{"formula": "Zr2Ni2GaSb", "sg": "I-42d, No. 122", "xc": "r2SCAN+rVV10", "bulk modulus B0 [GPa]": 140}
{"formula": "Cu2CdSiSe4", "sg": "I-42m, No. 121", "xc": "r2SCAN+rVV10", "bulk modulus B0 [GPa]": 71}
{"formula": "Magnéli phase V6O11", "xc": "r2SCAN+U", "bulk modulus B0 [GPa]": 198}
{"formula": "CdBeTe2", "sg": "Pna21", "xc": "r2SCAN+rVV10", "bulk modulus B0 [GPa]": 51}
{"formula": "Sr3PdAl3Si2", "sg": "P-62m, No. 189", "xc": "r2SCAN", "bulk modulus B0 [GPa]": 61}
{"formula": "PtVF8", "sg": "Pmna, No. 53", "xc": "r2SCAN+U+rVV10", "bulk modulus B0 [GPa]": 42}
{"formula": "Cs2SnF6 (cesium hexafluorostannate)", "sg": "Fm-3m, No. 225", "xc": "HSE06", "bulk modulus B0 [GPa]": 13}
{"formula": "CaLaMnMoO6", "sg": "Pc, No. 7", "xc": "r2SCAN+U", "bulk modulus B0 [GPa]": 147}
{"formula": "BaMnRhO6", "sg": "P312, No. 149", "xc": "r2SCAN", "bulk modulus B0 [GPa]": 102}
{"formula": "Ca3YPd4", "sg": "P4/mmm, No. 123", "xc": "r2SCAN", "bulk modulus B0 [GPa]": 65}
{"formula": "Ba2Ag4Zn3Ga", "sg": "P-4m2, No. 115", "xc": "r2SCAN", "bulk modulus B0 [GPa]": 52}
{"formula": "Cu7Cr8VO32", "sg": "P-1, No. 2", "xc": "r2SCAN+U", "bulk modulus B0 [GPa]": 85}